Sc₃Rh₂ [No. 123] by DFT (r2SCAN) => colour CIELAB (L*) 73, colour CIELAB (a*) 4, colour CIELAB (b*) 14, colour CIELAB (C*) 15
CdAl₄Sb₄S [No. 160], (011̄20) facet, outermost layer CdS, subsurface Al₄Sb₄, from the bulk band edges by r²SCAN+rVV10 => surface ionization energy 5.16 eV
Sr₃SnSe₄ [No. 123] by HSE06 + spin-orbit coupling => undoped Seebeck coefficient with scattering by density of states (600 K) 42 μV/K, undoped Seebeck coefficient with scattering by density of states (900 K) 29 μV/K
CoMnS₃ [No. 2] by DFT (r2SCAN) => bulk over shear modulus 1.67, longitudinal sound speed 4.95 km/s, transverse sound speed 2.85 km/s, mean sound speed 3.17 km/s, Debye temperature 371 K, minimum lattice thermal conductivity 0.92 W/(m K)
AlVO₄ [No. 216] by B1WC => computed smallest direct gap 5.145 eV
YN₂ [No. 15], lattice fixed to that of LaN₂ by GAM => computed band gap 0.00 eV
K₂Cr₄O₁₃ [No. 7] by DFT (r2SCAN) => electrons per atom (filled shells, K 3p) 6.0, band centre from the valence band top (filled shells, K 3p) -10.50 eV, electrons per atom (filled shells, Cr 3d) 3.9, band centre from the valence band top (filled shells, Cr 3d) -3.66 eV, electrons per atom (filled shells, O 2p) 4.6, band centre from the valence band top (filled shells, O 2p) -2.20 eV
ordered Mo₁.₅W₀.₅N [No. 25], +2% [001] uniaxial strain, lateral dimensions fixed by DFT (LDA) => density of states within about 0.2 eV of the Fermi level 0.391 states/eV per atom